Simulation summary

Within DFT (r2SCAN), Gd2PuO6 (#164) is found to have a computed bandgap of 0.4 eV.

In experiments on CsC8 (phase not stated), the band gap is 0 eV (a metal, no gap). Within DFT (r2SCAN), CsC8 (#191) is found to have a computed bandgap of 0.0 eV.

Within PBEsol+DMFT, La2Cu2Se5 (#84) is found to have a computed bandgap of 0.0 eV.

Within DFT (r2SCAN), Pd2FeGa (I4/mmm) is found to have a computed bandgap of 0.0 eV.

Mg3Zn3SnO8 (#12) (same cell size and shape as Mg3Zn3GeO8) was studied in DFT (PBEsol), where its computed bandgap equals 1.9 eV.

La2YBiTe2 (#44) (uniaxial strain ∥ [001]: +2.4%) was studied in TM, where its computed bandgap equals 0.0 eV.